Computed values

Q: What does r2SCAN+rVV10 give for orthorhombic FrH$_{2}$Cl (#59)?
A: The n-type DOS effective mass is 0.53 m_0, the N$_{C}$ (300 K) is 9.6e+18 cm⁻³, the energy difference between the first and second conduction bands is 0.26 eV, the valence-band hole effective mass is 2.0 m_0, the DOS effective mass m*$_{DOS}$ (holes) is 6.5 m_0 and the effective DOS N$_{v}$ (T = 300 K) is 4.2e+20 cm⁻³.

Q: What does r2SCAN give for triclinic MgMo$_{3}$S$_{4}$ (#2)?
A: The n-type DOS effective mass is 1.9 m_0, the N$_{C}$ (300 K) is 6.8e+19 cm⁻³, the energy difference between the first and second conduction bands is 0.25 eV, the valence-band hole effective mass is 1.9 m_0, the DOS effective mass m*$_{DOS}$ (holes) is 3.0 m_0 and the effective DOS N$_{v}$ (T = 300 K) is 1.3e+20 cm⁻³.

Q: What does r2SCAN+rVV10 give for C16H14N4 (P-1)?
A: The n-type DOS effective mass is 9.6 m_0, the N$_{C}$ (300 K) is 7.4e+20 cm⁻³, the energy difference between the first and second conduction bands is 0.01 eV, the valence-band hole effective mass is 7.4 m_0, the DOS effective mass m*$_{DOS}$ (holes) is 12 m_0 and the effective DOS N$_{v}$ (T = 300 K) is 1.1e+21 cm⁻³.

Q: What does r2SCAN give for CaPb2UO6 (P21/c)?
A: The n-type DOS effective mass is 23 m_0, the N$_{C}$ (300 K) is 2.8e+21 cm⁻³, the energy difference between the first and second conduction bands is 0.00 eV, the valence-band hole effective mass is 1.3 m_0, the DOS effective mass m*$_{DOS}$ (holes) is 2.1 m_0 and the effective DOS N$_{v}$ (T = 300 K) is 7.4e+19 cm⁻³.

Q: What does r2SCAN+U give for rhombohedral Na$_{3}$MnRh$_{3}$O$_{8}$ (#166)?
A: The n-type DOS effective mass is 2.6 m_0, the N$_{C}$ (300 K) is 1.1e+20 cm⁻³, the energy difference from the first conduction band to the next with the same spin is 0.09 eV, the valence-band hole effective mass is 4.3 m_0, the DOS effective mass m*$_{DOS}$ (holes) is 6.6 m_0 and the effective DOS N$_{v}$ (T = 300 K) is 4.3e+20 cm⁻³.

Q: What does r2SCAN give for rhombohedral LiDyS$_{2}$ (#166)?
A: The n-type DOS effective mass is 1.2 m_0, the N$_{C}$ (300 K) is 3.2e+19 cm⁻³, the energy difference between the first and second conduction bands is 3.10 eV, the valence-band hole effective mass is 0.96 m_0, the DOS effective mass m*$_{DOS}$ (holes) is 2.7 m_0 and the effective DOS N$_{v}$ (T = 300 K) is 1.1e+20 cm⁻³.

Q: What does r2SCAN+rVV10 give for rhombohedral NaLiPb$_{2}$Br$_{6}$ (#146)?
A: The n-type DOS effective mass is 6.4 m_0, the N$_{C}$ (300 K) is 4.1e+20 cm⁻³, the energy difference between the first and second conduction bands is 0.06 eV, the valence-band hole effective mass is 1.3 m_0, the DOS effective mass m*$_{DOS}$ (holes) is 1.3 m_0 and the effective DOS N$_{v}$ (T = 300 K) is 3.9e+19 cm⁻³.

Q: What does r2SCAN+rVV10 give for triclinic C$_{15}$H$_{13}$FO$_{2}$ (#2)?
A: The n-type DOS effective mass is 10 m_0, the N$_{C}$ (300 K) is 8.3e+20 cm⁻³, the energy difference between the first and second conduction bands is 0.10 eV, the valence-band hole effective mass is 5.4 m_0, the DOS effective mass m*$_{DOS}$ (holes) is 7.4 m_0 and the effective DOS N$_{v}$ (T = 300 K) is 5.1e+20 cm⁻³.

Q: What does r2SCAN give for monoclinic Ba$_{2}$EuPaO$_{6}$ (#14)?
A: The n-type DOS effective mass is 8.8 m_0, the N$_{C}$ (300 K) is 6.6e+20 cm⁻³, the energy difference from the first conduction band to the next with the same spin is 0.00 eV, the energy of the opposite-spin conduction band minimum above the CBM is 2.62 eV, the valence-band hole effective mass is 3.4 m_0 and the DOS effective mass m*$_{DOS}$ (holes) is 2.8 m_0.

Q: What does r2SCAN+U give for monoclinic KPb$_{2}$MoF$_{8}$ (#10)?
A: The n-type DOS effective mass is 1.0 m_0, the N$_{C}$ (300 K) is 2.5e+19 cm⁻³, the energy difference from the first conduction band to the next with the same spin is 0.69 eV, the valence-band hole effective mass is 13 m_0, the DOS effective mass m*$_{DOS}$ (holes) is 13 m_0 and the effective DOS N$_{v}$ (T = 300 K) is 1.2e+21 cm⁻³.

Q: What does r2SCAN give for triclinic Na$_{3}$B$_{7}$O$_{12}$ (#2)?
A: The n-type DOS effective mass is 0.66 m_0, the N$_{C}$ (300 K) is 1.3e+19 cm⁻³, the energy difference between the first and second conduction bands is 1.52 eV, the valence-band hole effective mass is 12 m_0, the DOS effective mass m*$_{DOS}$ (holes) is 12 m_0 and the effective DOS N$_{v}$ (T = 300 K) is 9.8e+20 cm⁻³.

Q: What does r2SCAN give for monoclinic Ag$_{3}$ReBr$_{2}$F$_{6}$ (#12)?
A: The n-type DOS effective mass is 7.3 m_0, the N$_{C}$ (300 K) is 4.9e+20 cm⁻³, the energy difference from the first conduction band to the next with the same spin is 0.84 eV, the valence-band hole effective mass is 4.0 m_0, the DOS effective mass m*$_{DOS}$ (holes) is 4.1 m_0 and the effective DOS N$_{v}$ (T = 300 K) is 2.1e+20 cm⁻³.